According to r²SCAN+U, BaCu2O4 [I41/a] has a total magnetic moment of 0.00 μB per formula unit.

At the r²SCAN level, MgZnF4 [Cmmm] shows a total magnetic moment of 0.00 μB per formula unit.

According to GGA-PBE, Li3PtSi [R3m] has a total magnetic moment of 0.00 μB per formula unit.

At the r²SCAN level, Sc5Cu [C2/m] shows a total magnetic moment of 1.3 μB per formula unit.

According to r²SCAN+rVV10, K2CrS2F4 [C2/m] has a total magnetic moment of 0.00 μB per formula unit.

According to r²SCAN, Rh3Se8 [R-3] has a total magnetic moment of 0.00 μB per formula unit.

At the r²SCAN level, Ni7Cu3 [C2/m] shows a total magnetic moment of 4.10 μB per formula unit.

According to r²SCAN+rVV10, lead selenide [P4/m] has a total magnetic moment of 0.00 μB per formula unit.

According to r²SCAN+rVV10, indium monotelluride-I has a total magnetic moment of 0.00 μB per formula unit.

According to r²SCAN, Rh7In3 [C2/m] has a total magnetic moment of 0.00 μB per formula unit.

According to GGA-PBE, ErAuSn [P63mc] (remark: 4f moments left out) has a total magnetic moment of 0.00 μB per formula unit.

According to r²SCAN, CeCuSn [P63mc] (remark: other calculations of this phase find no net moment) has a total magnetic moment of 1.01 μB per formula unit.

At the HSE level, BiIn7Sb2Te6 [C2] shows a total magnetic moment of 0.00 μB per formula unit.

At the v2-sregTM level, La2MnZnN [P4/mmm] shows a total magnetic moment of 0.00 μB per formula unit.

At the r²SCAN level, NiRhCu4 [P4/mmm] shows a total magnetic moment of 0.77 μB per formula unit.

At the r²SCAN level, Zr2PS [R3m] shows a total magnetic moment of 0.00 μB per formula unit.